Computed values

At the r2SCAN level, Y2Cu2In (P4/mbm) shows a phonon entropy at 50 K of 26.5 J/(mol K), a phonon entropy at 100 K of 79.5 J/(mol K), a phonon entropy at 200 K of 154.5 J/(mol K), a phonon entropy at 298 K of 202.0 J/(mol K), a phonon entropy at 600 K of 288.0 J/(mol K) and a phonon entropy at 1000 K of 351.0 J/(mol K). At the a learned potential, harmonic, on a structure that the potential relaxed and DFT didn't level, Sc2Mo3GeB2 (I-42m) (element: Ge) shows an upper-to-lower edge frequency ratio of the lowest phonon band gap (machine-learning potential, 1 if no gap) of 1.05, a MLIP zero-point energy E_ZPE of 55.5 meV per atom, a vibrational entropy at 298 K from a machine-learning potential of 172.0 J/(mol K), an average vibrational frequency of Ge from a machine-learning potential of 204 cm^-1 and a one-dimensional root-mean-square displacement of germanium at 298 K (MLIP) of 0.062 Å.